1. HfTiCO (space group R3m): r2SCAN conventional cell volume (hexagonal axes) 133.8 Å³, number of atoms in the cell 12, volume per atom 11.15 Å³
2. LiNi3AlO5 (space group C2/m): r²SCAN+U conventional cell volume 348.0 Å³, number of atoms in the cell 40, volume per atom 8.700 Å³
3. WGe2 (space group I4/mmm): HSE06 conventional cell volume 89.65 Å³, number of atoms in the cell 6
4. C6H10Br2HgN2S4 (space group P-1): r²SCAN+rVV10 conventional cell volume (Z = 2) 685.0 Å³
5. V3Ru (space group Pm-3n): PET-MAD-S 1.6 (machine-learned potential) conventional cell volume (8 atoms) 107.1 Å³
6. Sr2TiSnO6 (space group I4/m): CHGNet 0.3.0 (machine-learned potential) conventional cell volume 259.3 Å³, number of formula units Z 2, volume per atom 12.97 Å³
7. Au3TaSe4 (space group P-43m): PBEsol conventional cell volume (Z = 1) 217.2 Å³
8. Sr2MnVO6 (space group Fm-3m): r²SCAN+U conventional cell volume (Z = 4) 462.0 Å³
9. Sr2Ca2As2O (space group I4/mmm): r2SCAN conventional cell volume 343.8 Å³, number of atoms in the cell 14
10. Pt5Ga3 (space group Pbam): PET-OMAD-S (machine-learned potential) conventional cell volume 234.5 Å³, number of atoms in the cell 16, volume per atom 14.66 Å³
11. CoGa2O6 (space group Pnnm): r2SCAN conventional cell volume (Z = 2) 183.2 Å³
12. KGaGeS4 (space group Ama2): r2SCAN conventional cell volume 750.4 Å³, number of atoms in the cell 28
13. CdRhNiHg (space group F-43m): r2SCAN conventional cell volume (16 atoms) 252.0 Å³, volume per atom 15.75 Å³
14. A15 Nb3Sb: r2SCAN conventional cell volume (Z = 2) 147.3 Å³
15. Cd2ZnSeTe2 (space group I-4m2): Stillinger-Weber (force field) conventional cell volume (Z = 2) 359.0 Å³, volume per atom 29.92 Å³
16. CrWO3F3 (space group R3): r²SCAN+U conventional cell volume (hexagonal axes) 311.3 Å³, number of atoms in the cell 24, volume per atom 12.97 Å³
17. LiNi7O8 (space group Cmmm): r2SCAN conventional cell volume 283.8 Å³, number of atoms in the cell 32, volume per atom 8.870 Å³
18. GeSiO4 (space group Cmmm): GAM conventional cell volume (12 atoms) 106.6 Å³
19. MnIn4 (space group Im-3m): r2SCAN conventional cell volume (Z = 2) 243.1 Å³, volume per atom 24.31 Å³
20. LaLuAl2O6 (space group R32): SevenNet-l3i5 (machine-learned potential) conventional cell volume (hexagonal axes, Z = 3) 319.5 Å³, volume per atom 10.65 Å³
21. Sr4Hf2ZrTiO12 (space group P4/m): PBEsol conventional cell volume 262.1 Å³, number of atoms in the cell 20
22. CSi5 (space group R32): PBEsol conventional cell volume (hexagonal axes) 577.3 Å³, number of atoms in the cell 36, volume per atom 16.04 Å³
23. WZr3Se4Te4 (space group P3m1): SCAN+rVV10 conventional cell volume (Z = 1) 319.7 Å³
24. Zn4InGaO7 (space group P63/mmc): BEEF-vdW conventional cell volume 324.0 Å³, number of atoms in the cell 26
25. Cu2GeSb (space group P-6m2): r2SCAN conventional cell volume (4 atoms) 69.44 Å³, volume per atom 17.36 Å³
26. B2 NiAl (space group Pm-3m): rVV10+SOC conventional cell volume 24.34 Å³, number of atoms in the cell 2
27. LiCa2NSe (space group P4/mmm): SCAN+rVV10 conventional cell volume 91.81 Å³, number of formula units Z 1
28. Ge2SeTe (space group Cm): PBEsol conventional cell volume 575.8 Å³, number of formula units Z 6
29. zinc blende SiGe (space group F-43m): r2SCAN conventional cell volume 171.8 Å³, number of atoms in the cell 8, volume per atom 21.47 Å³
30. Na2SbNbO6 (space group P4/mmm): PBE conventional cell volume (10 atoms) 124.4 Å³
31. ScTi4N5 (space group C2/m): r2SCAN conventional cell volume 398.4 Å³, number of atoms in the cell 40
32. Zn2CrMnF10 (space group P21/c): PBE+U conventional cell volume (Z = 2) 367.1 Å³, volume per atom 13.11 Å³